Simulation summary

Formula	Symmetry	Case	Theory	Remark	Result
rhombohedral Pb8ZnB6O18	R-3, no. 148	electrons as charge carriers	HSE06 + SOC	-	Seebeck coefficient at 300 K (doping 1e+18 per cm³) -674 μV/K; Seebeck coefficient at 300 K (doping 1e+19 per cm³) -475 μV/K; Seebeck coefficient at 300 K (doping 1e+20 per cm³) -278 μV/K; Seebeck coefficient at 300 K (doping 1e+21 per cm³) -88 μV/K
MgGa2TeO6	C2/c	electrons	r2SCAN + SOC	-	Seebeck coefficient at 300 K (doping 1e+18 per cm³) -541 μV/K; Seebeck coefficient at 300 K (doping 1e+19 per cm³) -343 μV/K; Seebeck coefficient at 300 K (doping 1e+20 per cm³) -156 μV/K; Seebeck coefficient at 300 K (doping 1e+21 per cm³) -40 μV/K
HgCd2Te3	Cmc21	holes	HSE06 + SOC	-	Seebeck coefficient at 300 K (doping 1e+18 per cm³) 420 μV/K; Seebeck coefficient at 300 K (doping 1e+19 per cm³) 241 μV/K; Seebeck coefficient at 300 K (doping 1e+20 per cm³) 103 μV/K; Seebeck coefficient at 300 K (doping 1e+21 per cm³) 26 μV/K
rhombohedral HfBa4O6	R-3c, no. 167	holes	r2SCAN + SOC	-	Seebeck coefficient at 300 K (doping 1e+18 per cm³) 550 μV/K; Seebeck coefficient at 300 K (doping 1e+19 per cm³) 355 μV/K; Seebeck coefficient at 300 K (doping 1e+20 per cm³) 178 μV/K; Seebeck coefficient at 300 K (doping 1e+21 per cm³) 76 μV/K
SrTa2O6	P4/mmm	electrons	r2SCAN + SOC	-	Seebeck coefficient at 300 K (doping 1e+18 per cm³) -469 μV/K; Seebeck coefficient at 300 K (doping 1e+19 per cm³) -275 μV/K; Seebeck coefficient at 300 K (doping 1e+20 per cm³) -108 μV/K; Seebeck coefficient at 300 K (doping 1e+21 per cm³) -23 μV/K
monoclinic CdC5ONH5Cl2	C2/c, no. 15	holes	r2SCAN + SOC	-	Seebeck coefficient at 300 K (doping 1e+18 per cm³) 697 μV/K; Seebeck coefficient at 300 K (doping 1e+19 per cm³) 499 μV/K; Seebeck coefficient at 300 K (doping 1e+20 per cm³) 303 μV/K; Seebeck coefficient at 300 K (doping 1e+21 per cm³) 115 μV/K
Mo3Al8	C2/m	electrons	r2SCAN + SOC	The undoped crystal's own electrons and holes change the coefficient by 10 μV/K or more up to 10²⁰ per cm³ at 300 K, up to 10²⁰ at 600 K and up to 10²⁰ at 900 K, and the second set's often at heavier doping and lower temperature too. Those values hang on the overlap, and on giving electrons and holes the same relaxation time. HSE06 gives these bands a gap of 0.18 eV	Seebeck coefficient at 300 K (doping 1e+18 per cm³) -24 μV/K; Seebeck coefficient at 300 K (doping 1e+19 per cm³) -29 μV/K; Seebeck coefficient at 300 K (doping 1e+20 per cm³) -58 μV/K; Seebeck coefficient at 300 K (doping 1e+21 per cm³) -21 μV/K
L12 Pd3Sn	Pm-3m	holes	r2SCAN + SOC	The undoped crystal's own electrons and holes change the coefficient by 10 μV/K or more up to 10²¹ per cm³ at 300 K, up to 10²¹ at 600 K and up to 10²¹ at 900 K, and the second set's often at heavier doping and lower temperature too. Those values hang on the overlap, and on giving electrons and holes the same relaxation time	Seebeck coefficient at 300 K (doping 1e+18 per cm³) 43 μV/K; Seebeck coefficient at 300 K (doping 1e+19 per cm³) 43 μV/K; Seebeck coefficient at 300 K (doping 1e+20 per cm³) 43 μV/K; Seebeck coefficient at 300 K (doping 1e+21 per cm³) 41 μV/K
triclinic Hg2CdO6S	P-1, no. 2	holes	r2SCAN + SOC	-	Seebeck coefficient at 300 K (doping 1e+18 per cm³) 595 μV/K; Seebeck coefficient at 300 K (doping 1e+19 per cm³) 398 μV/K; Seebeck coefficient at 300 K (doping 1e+20 per cm³) 207 μV/K; Seebeck coefficient at 300 K (doping 1e+21 per cm³) 59 μV/K
Ca3SiN3F	C2/c	electrons	r2SCAN + SOC	-	Seebeck coefficient at 300 K (doping 1e+18 per cm³) -407 μV/K; Seebeck coefficient at 300 K (doping 1e+19 per cm³) -217 μV/K; Seebeck coefficient at 300 K (doping 1e+20 per cm³) -69 μV/K; Seebeck coefficient at 300 K (doping 1e+21 per cm³) -37 μV/K
rhombohedral Mg2La3Sb3O14	R-3m, no. 166	holes	r2SCAN + SOC	-	Seebeck coefficient at 300 K (doping 1e+18 per cm³) 663 μV/K; Seebeck coefficient at 300 K (doping 1e+19 per cm³) 466 μV/K; Seebeck coefficient at 300 K (doping 1e+20 per cm³) 282 μV/K; Seebeck coefficient at 300 K (doping 1e+21 per cm³) 154 μV/K
bertrandite Be4Si2O9H2	-	holes	r2SCAN + SOC	-	Seebeck coefficient at 300 K (doping 1e+18 per cm³) 740 μV/K; Seebeck coefficient at 300 K (doping 1e+19 per cm³) 542 μV/K; Seebeck coefficient at 300 K (doping 1e+20 per cm³) 343 μV/K; Seebeck coefficient at 300 K (doping 1e+21 per cm³) 146 μV/K
PtSnSe4	P2/m	electrons	r2SCAN + SOC	The undoped crystal's own electrons and holes change the coefficient by 10 μV/K or more up to 10¹⁸ per cm³ at 600 K and up to 10¹⁹ at 900 K, and the second set's often at heavier doping and lower temperature too. Those values hang on the gap, and on giving electrons and holes the same relaxation time. r2SCAN usually makes a gap too narrow. HSE06 gives these bands a gap of 0.86 eV	Seebeck coefficient at 300 K (doping 1e+18 per cm³) -611 μV/K; Seebeck coefficient at 300 K (doping 1e+19 per cm³) -414 μV/K; Seebeck coefficient at 300 K (doping 1e+20 per cm³) -226 μV/K; Seebeck coefficient at 300 K (doping 1e+21 per cm³) -76 μV/K
InNaSi2O6 clinopyroxene	-	holes	HSE06 + SOC	-	Seebeck coefficient at 300 K (doping 1e+18 per cm³) 684 μV/K; Seebeck coefficient at 300 K (doping 1e+19 per cm³) 486 μV/K; Seebeck coefficient at 300 K (doping 1e+20 per cm³) 291 μV/K; Seebeck coefficient at 300 K (doping 1e+21 per cm³) 111 μV/K
hexagonal La3WO9B	P63, no. 173	holes	r2SCAN + SOC	The holes are so heavy that they may hop rather than move in bands, which the calculation assumes	Seebeck coefficient at 300 K (doping 1e+18 per cm³) 784 μV/K; Seebeck coefficient at 300 K (doping 1e+19 per cm³) 585 μV/K; Seebeck coefficient at 300 K (doping 1e+20 per cm³) 387 μV/K; Seebeck coefficient at 300 K (doping 1e+21 per cm³) 190 μV/K
AlVO4	C2/m	holes	HSE06 + SOC	-	Seebeck coefficient at 300 K (doping 1e+18 per cm³) 765 μV/K; Seebeck coefficient at 300 K (doping 1e+19 per cm³) 567 μV/K; Seebeck coefficient at 300 K (doping 1e+20 per cm³) 370 μV/K; Seebeck coefficient at 300 K (doping 1e+21 per cm³) 179 μV/K
monoclinic AlCaLiN2	P21/c, no. 14	holes	r2SCAN + SOC	-	Seebeck coefficient at 300 K (doping 1e+18 per cm³) 668 μV/K; Seebeck coefficient at 300 K (doping 1e+19 per cm³) 471 μV/K; Seebeck coefficient at 300 K (doping 1e+20 per cm³) 280 μV/K; Seebeck coefficient at 300 K (doping 1e+21 per cm³) 126 μV/K
orthorhombic PbSr2	Pnma, no. 62	electrons as charge carriers	HSE06 + SOC	-	Seebeck coefficient at 300 K (doping 1e+19 per cm³) -60 μV/K; Seebeck coefficient at 300 K (doping 1e+20 per cm³) -72 μV/K
rhombohedral AlLiK2H6	R-3m, no. 166	holes	HSE06 + SOC	-	Seebeck coefficient at 300 K (doping 1e+18 per cm³) 568 μV/K; Seebeck coefficient at 300 K (doping 1e+19 per cm³) 370 μV/K; Seebeck coefficient at 300 K (doping 1e+20 per cm³) 183 μV/K; Seebeck coefficient at 300 K (doping 1e+21 per cm³) 59 μV/K
monoclinic In2Li2SiS6	Cc, no. 9	holes	r2SCAN + SOC	-	Seebeck coefficient at 300 K (doping 1e+18 per cm³) 591 μV/K; Seebeck coefficient at 300 K (doping 1e+19 per cm³) 395 μV/K; Seebeck coefficient at 300 K (doping 1e+20 per cm³) 217 μV/K; Seebeck coefficient at 300 K (doping 1e+21 per cm³) 76 μV/K
tetragonal SnZn2GeAs4	I-4, no. 82	holes	HSE06 + SOC	-	Seebeck coefficient at 300 K (doping 1e+18 per cm³) 431 μV/K; Seebeck coefficient at 300 K (doping 1e+19 per cm³) 240 μV/K; Seebeck coefficient at 300 K (doping 1e+20 per cm³) 96 μV/K; Seebeck coefficient at 300 K (doping 1e+21 per cm³) 38 μV/K
cubic SnBi12O20	I23, no. 197	holes	r2SCAN + SOC	-	Seebeck coefficient at 300 K (doping 1e+18 per cm³) 612 μV/K; Seebeck coefficient at 300 K (doping 1e+19 per cm³) 415 μV/K; Seebeck coefficient at 300 K (doping 1e+20 per cm³) 224 μV/K; Seebeck coefficient at 300 K (doping 1e+21 per cm³) 78 μV/K
SrSnSi3O9	P-6c2	holes	HSE06 + SOC	-	Seebeck coefficient at 300 K (doping 1e+18 per cm³) 706 μV/K; Seebeck coefficient at 300 K (doping 1e+19 per cm³) 508 μV/K; Seebeck coefficient at 300 K (doping 1e+20 per cm³) 310 μV/K; Seebeck coefficient at 300 K (doping 1e+21 per cm³) 116 μV/K
orthorhombic Y2SrO4	Cmcm, no. 63	holes	r2SCAN + SOC	-	Seebeck coefficient at 300 K (doping 1e+18 per cm³) 710 μV/K; Seebeck coefficient at 300 K (doping 1e+19 per cm³) 511 μV/K; Seebeck coefficient at 300 K (doping 1e+20 per cm³) 315 μV/K; Seebeck coefficient at 300 K (doping 1e+21 per cm³) 132 μV/K